DFT results

SnHg2ZnTe4 (Pmm2) / DFT-HSE06 / unit-cell volume (Z = 1): 288.5 Å³
TaSc$_2$N$_3$O (Immm, orthorhombic) / MACE-MPA-0 (machine-learned potential) / unit-cell volume (14 atoms): 179.1 Å³
ZnZr$_5$ScSb (C2, monoclinic) / r2SCAN+rVV10 / unit-cell volume (32 atoms): 710.1 Å³
CuRh$_2$Hf (P4/mmm, tetragonal) / r2SCAN+SOC / unit-cell volume: 58.26 Å³ / number of formula units Z: 1
iridium monoboride (IrB) (P6$_3$/mmc, hexagonal) / CHGNet 0.3.0 (machine-learned potential) (remark: doubtful: it relaxed to a cell whose proportions differ from the given one's by over 8%) / unit-cell volume (4 atoms): 43.20 Å³ / volume per atom: 10.80 Å³
Mg$_2$SSe (I$\bar{4}$2d, tetragonal) / PET-OMAD-S+D3(BJ) (machine-learned potential) / unit-cell volume (16 atoms): 376.1 Å³
GaMn$_6$O$_8$ (R$\bar{3}$m, rhombohedral) / PBE+U / unit-cell volume (hexagonal axes): 659.2 Å³ / number of formula units Z: 3
Fe3P (I-4) / BEEF-vdW / unit-cell volume (32 atoms): 365.4 Å³
boron subarsenide (B$_6$As) (Pmna, orthorhombic) / DFT-r2SCAN / unit-cell volume (28 atoms): 266.8 Å³
AlGe8 (C2/m) / DFT-r2SCAN / unit-cell volume: 819.0 Å³ / number of atoms in the cell: 36 / volume per atom: 22.75 Å³
ZrSi$_3$O$_8$ (P2/m, monoclinic) / PW91 / unit-cell volume (Z = 1): 110.7 Å³
Al$_2$Ag$_2$SSe$_3$ (C2, monoclinic) / DFT-r2SCAN / unit-cell volume (16 atoms): 378.0 Å³ / volume per atom: 23.62 Å³